DFT results

According to DFT-PBEsol, InBPSb (R3m) has a unit cell volume (hexagonal axes, 24 atoms) of 490.9 Å³.
At the DFT (r2SCAN) level, epsilon-InNi shows a unit cell volume of 102.1 Å³, a number of formula units Z of 3 and a volume per atom of 17.02 Å³.
According to PET-OMat-S+D3(BJ) (machine-learned potential), CuPt-ordered In2PAs (R3m, rhombohedral) has a unit cell volume (hexagonal axes) of 324.6 Å³ and a number of formula units Z of 3.
According to DFT (LDA), Nb2SSe3 (P3m1, trigonal) has a unit cell volume of 116.4 Å³, a number of formula units Z of 1 and a volume per atom of 19.40 Å³.
At the DFT-PBEsol level, SnSrN2 (I-42d, tetragonal) shows a unit cell volume of 267.4 Å³, a number of atoms in the cell of 16 and a volume per atom of 16.71 Å³.
According to GFN1-xTB (tight binding), SnMo3S8 (P-6m2) (remark: doubtful: it relaxed to a cell whose proportions differ from the given one's by over 8%) has a unit cell volume (Z = 1) of 210.0 Å³.
According to PET-OMat-S+D3(BJ) (machine-learned potential), Pb2BaP2 (P-3m1, trigonal) has a unit cell volume (5 atoms) of 149.9 Å³ and a volume per atom of 29.98 Å³.
At the r2SCAN+rVV10 level, hexagonal LiSrPO4 (P63) shows a unit cell volume of 178.9 Å³ and a number of atoms in the cell of 14.
At the HSE06+D3(BJ) level, C6H6FNO (P2_1, monoclinic) shows a unit cell volume of 315.0 Å³ and a number of formula units Z of 2.
According to DFT (r2SCAN), Cu2Sb-type ZnMnSb has a unit cell volume (Z = 2) of 114.0 Å³.
At the MACE-MPA-0 (machine-learned potential) level, Ni6TiSc (P4/mmm, tetragonal) shows a unit cell volume (8 atoms) of 98.27 Å³ and a volume per atom of 12.28 Å³.
According to MACE-MPA-0 (machine-learned potential), VZr2HfO8 (Pmm2, orthorhombic) has a unit cell volume of 134.0 Å³ and a number of formula units Z of 1.
At the DFT (LDA) level, Sb2Al2NAs3 (P-4m2) shows a unit cell volume of 187.2 Å³ and a number of atoms in the cell of 8.
According to DFT (r2SCAN), ordered Cd0.25Zn0.75S (Amm2, orthorhombic) has a unit cell volume of 352.1 Å³ and a number of atoms in the cell of 16.
At the HISS level, Pb4Ir3CoNb4 (P-43m, cubic) shows a unit cell volume (Z = 1) of 235.3 Å³.
At the DFT (r2SCAN) level, MoCoSi (Pnma) shows a unit cell volume (Z = 4) of 149.4 Å³.
According to r2SCAN+rVV10, HfGeSi (Cmcm, orthorhombic) has a unit cell volume (12 atoms) of 202.1 Å³.
At the DFT (r2SCAN) level, GaTi8N4 (I4/m) shows a unit cell volume (26 atoms) of 324.7 Å³.
According to PET-MAD-S 1.6 (machine-learned potential), CdPdY (P-62m, hexagonal) has a unit cell volume of 194.6 Å³ and a number of atoms in the cell of 9.
According to DFT (r2SCAN), Hf4Zr7TaN12 (C2/m) has a unit cell volume of 564.5 Å³ and a number of formula units Z of 2.
At the DFT (r2SCAN) level, Al9Co2Sc3 (Immm, orthorhombic) shows a unit cell volume (Z = 2) of 455.3 Å³.
According to EAM (force field), Ti3CuAl2 (P2/m) has a unit cell volume of 98.65 Å³ and a number of formula units Z of 1.
At the PBE+U level, sodium indium double tungstate (P2, monoclinic) shows a unit cell volume (12 atoms) of 152.7 Å³.
At the DFT (r2SCAN) level, 9R-barium metagermanate shows a unit cell volume (hexagonal axes) of 590.4 Å³ and a number of formula units Z of 9.